Simulation summary

When Sc2HfZrAs4 (space group P2/m) is calculated with DFT (r2SCAN), the C44 is 89.2 GPa, the C55 is 88.3 GPa, the C66 is 70.0 GPa, the C15 is -28.9 GPa, the C25 is 29.2 GPa and the C35 is 0.2 GPa.
We ran DFT (r2SCAN) on ZrTi2N (zirconium titanium nitride) (space group Cmmm) and found that its calculated VBM–CBM gap is 0.00 eV.
When intermetallic SrYAg2 (space group P4/mmm) is calculated with DFT (r2SCAN), the Y–Ag nearest-neighbor distance is 3.08 Å and the Sr–Ag nearest-neighbor distance is 3.45 Å.
When Hg(IO3)2 (mercuric iodate) (space group P21) is calculated with DFT (r2SCAN) (remark: signs depend on the cell's orientation), the nonlinear optical coefficient d22 is -6.10 pm/V, the nonlinear optical coefficient d23 is -5.09 pm/V, the nonlinear optical coefficient d16 is -4.80 pm/V and the nonlinear optical coefficient d14 is -1.78 pm/V.
We ran PBEsol with spin–orbit coupling on NiGaSn (space group F-43m) and found that its temperature coefficient of resistivity at room temperature is 0.36 % per K, its 77 K resistivity is 1.3 micro-ohm cm, its ρ_wire (8 nm, 300 K, best of three axes) is 18 micro-ohm cm, its current-weighted electron mean free path at room temperature is 14 nm, its Drude relaxation time at room temperature is 13 fs and its κ_e (Wiedemann–Franz, 300 K) is 96 W m-1 K-1.
We ran PET-OMat-S (machine-learned potential) on ordered V3Ge0.5Sn0.5 (space group Pm-3) and found that its lowest ω_opt(Γ) (< 0 if imaginary) is 102.2 cm-1.
We ran DFT (r2SCAN) on DyCo3Si2 (dysprosium cobalt silicide) (space group P6/mmm) and found that its mean atomic volume is 13.3 Å^3/atom.
When intermetallic Mn7CrCo (space group Fmm2) is calculated with PBEsol+DMFT, the largest paramagnetic-state d-shell local moment at long times is 0.652 μ_B, the maximum instantaneous local moment of a d shell is 2.129 μ_B and the mass enhancement m*/m is 1.700.
When Vac(Ca) in CaMg3SiN4 (space group I41/a) is calculated with hybrid DFT (HSE06) (remark: further charges may be stable), the double acceptor level (1−/2−) above E_v is 0.86 eV and the double acceptor level (1−/2−) below E_c is 2.85 eV.
We ran DFT (r2SCAN) on K2DyPuO6 (potassium dysprosium plutonium oxide) (space group Fm-3m) and found that its average electron effective mass is 12.00 mₑ.
We ran DD-RSH-CAM on Vac(Ge) in half-Heusler TiPtGe and found that its double donor level (2+/1+) above E_v is 0.32 eV, its double donor level (2+/1+) below E_c is 1.08 eV, its double acceptor level (1−/2−) above E_v is 0.94 eV, its double acceptor level (1−/2−) below E_c is 0.45 eV, its triple acceptor level (2−/3−) above E_v is 1.00 eV and its triple acceptor level (2−/3−) below E_c is 0.39 eV.
When 1T-Sc2CCl2 (space group P-3m1) is calculated with r²SCAN+rVV10, the electric field gradient (EFG) V_zz at chlorine nuclei is 1.41 ×10²¹ V/m², the asymmetry parameter η of the Cl EFG tensor is 0.00, the absolute value of the nuclear quadrupole coupling constant of chlorine is 2.78 MHz and the highest nuclear quadrupole resonance frequency of chlorine is 1.39 MHz.
We ran revPBE+D3 on thenardite-type cadmium orthosilicate and found that its elastic stiffness c33 is 261 GPa, its elastic stiffness c44 is 20.7 GPa and its elastic stiffness c66 is 38.2 GPa.
We ran PET-OMAD-S+D3(BJ) (machine-learned potential) on Ba2LaBiO6 (barium lanthanum bismuth oxide) (space group C2/m) and found that its lowest ω_opt(Γ) (< 0 if imaginary) is 56.28 cm-1.
We ran r²SCAN+U on FeAs2O6 (space group P-31m) and found that its shear modulus G is 76 GPa and its Young's modulus E is 196 GPa.
When intermetallic NbNiCuZn (space group P4mm) is calculated with DFT (r2SCAN), the electric field gradient (EFG) V_zz at zinc nuclei is -0.13 ×10²¹ V/m², the asymmetry parameter η of the Zn EFG tensor is 0.00, the absolute value of the nuclear quadrupole coupling constant of zinc is 0.378 MHz and the highest nuclear quadrupole resonance frequency of zinc is 0.113 MHz.
We ran DFT (r2SCAN) on MgNb2O6 (space group P21/c) and found that its frequency of the highest phonon mode is 876 cm-1, its highest long-wavelength LO phonon frequency ω_LO is 876 cm-1, its centroid of the phonon DOS is 392 cm-1, its Debye temperature θ_D from the average phonon frequency is 751 K, its widest gap in the phonon density of states is 33 cm-1 and its ZPE is 72.8 meV per atom.
When intermetallic La3Y2Au3 (space group Immm) is calculated with DFT (r2SCAN), the product of resistivity and electron mean free path along the least favourable axis is 36.9 ×10⁻¹⁶ Ω m².
We ran HISS on neutral Vac(Al) in ordered Sc1.5Al0.5N (space group P63/mmc) (calculated in a cell of 48 atoms) and found that its mean density of states in a window of roughly ±0.4 eV centred on E_F is 0.266 states/eV per atom.
When Fe3Al (triiron aluminide) (space group P63/mmc) is calculated with DFT (r2SCAN), the plasma frequency is 4.71 eV, the rms electron group velocity at E_F is 4.91 ×10⁵ m/s, the ρλ is 13.9 ×10⁻¹⁶ Ω m², the ħω_p,min is 3.86 eV, the largest principal value of ω_p is 6.07 eV and the resistivity scaling figure of merit ρλ for the best axis is 9.55 ×10⁻¹⁶ Ω m².
When AgZn2GaTe4 (silver zinc gallium telluride) (space group I-42m) is calculated with DFT (r2SCAN), the E_g (r2SCAN, no SOC) is 1.28 eV.
We ran DFT (LDA) on Ti4AuSiC2 (space group P-6m2) and found that its mean density of states in a window of roughly ±0.2 eV centred on E_F is 0.590 states/eV per atom.
When Cs2LiGdCl6 (space group Fm-3m) is calculated with r²SCAN+rVV10 shifted to the HSE06 gap, the refractive index extrapolated to infinite wavelength is 1.68, the electronic dielectric constant is 2.83, the RI at 589 nm is 1.70, the V_d is 54, the direct absorption edge (α = 1 μm⁻¹) is 6.20 eV and the calculated absorption onset energy minus bandgap is 0.07 eV.
When ordered W0.2Mo0.8Rh (space group P4/mmm) is calculated with DFT (r2SCAN), the DOS at E_F with SOC is 0.48 per eV per atom.
When intermetallic HoNiGa2 (space group Cmcm) is calculated with DFT (r2SCAN), the absolute value of the nuclear quadrupole coupling constant of gallium is 26.3 MHz and the highest nuclear quadrupole resonance frequency of gallium is 13.2 MHz.
We ran r²SCAN with HSE06 band edges on interstitial O in Y2OS2 (space group P21/c) and found that its transition level (2+/0) above E_v is 0.43 eV, its transition level (2+/0) below E_c is 3.15 eV, its transition level (0/2−) above E_v is 1.80 eV and its transition level (0/2−) below E_c is 1.78 eV.
When the (10-14) surface of Sr2RhRuO6 (space group R-3) (ending in half a plane of O over half a plane of O and Sr2RhRuO2, from the bulk band edges) is calculated with hybrid DFT (HSE06), the surface ionization potential (IP) is 6.22 eV.
We ran DFT (r2SCAN) on α-Ta3Ge (calculated at 300 K) (remark: metallic, and in good metals electrons carry most of the heat; the lattice part leaves out scattering by electrons, so may be too high) and found that its intragranular κ_lat along the a axis (grain size 100 nm) is 2.5 W m-1 K-1, its intragrain lattice thermal conductivity along b for a grain size of 100 nm is 2.5 W m-1 K-1 and its single-grain lattice thermal conductivity κ_l (c axis, 100 nm grain) is 4.8 W m-1 K-1.
When IrF3 (iridium trifluoride) (space group R-3c) is calculated with r²SCAN shifted to the HSE06 gap, the refractive index extrapolated to infinite wavelength is 2.01, the electronic dielectric constant is 4.03, the RI at 589 nm is 2.10, the birefringence Δn at long wavelengths is 0.045, the Δn(589 nm) is 0.056 and the V_d is 13.
We ran DFT (r2SCAN) on the (001) facet of intermetallic RbAu3Al4 (space group P4/mmm) and found that its electron work function is 1.57 eV.
As measured, LiSrAlF6 (P-31c) has an optical gap of 10.4 eV (optical absorption edge). We ran HSEsol on LiSrAlF6 (LiSAF) (space group P-31c) and found that its calculated VBM–CBM gap is 9.76 eV.
We ran HISS+SOC on Sc(Ta) in TaSi2 (tantalum disilicide) (space group P3112) (site fraction 1/9) and found that its mean density of states in a window of roughly ±0.4 eV centred on E_F is 0.209 states/eV per atom.